First-principles data

Within rVV10, IIn in #63 is found to have a unit cell volume of 306.9 Å³ and a number of formula units Z of 4.